{"formula": "B2 IrGa", "xc": "PBEsol+SOC", "resistivity at 300 K [μΩ cm]": 12.0}
{"formula": "LiAgPtF₆", "sg": "P-31c", "xc": "hybrid DFT (HSE06)", "computed least direct gap [eV]": 3.60, "computed band gap with spin-orbit coupling [eV]": 3.57, "computed least direct gap with spin-orbit coupling [eV]": 3.60}
{"formula": "BaCF", "sg": "C2/m", "case": "+3% shear strain between [100] and [010]", "xc": "hybrid DFT (HSE06)", "computed smallest direct gap [eV]": 4.759, "energy relative to the unstrained cell [meV/atom]": 1.256, "shear stress [GPa]": 0.632}
{"formula": "Na₈As₂Te", "sg": "Immm", "xc": "r2SCAN+rVV10", "energy above hull [meV/atom]": 19, "cohesive energy [eV/atom]": 2.29, "density [g/cm³]": 2.86, "formation energy with spin-orbit coupling [eV/atom]": -0.676}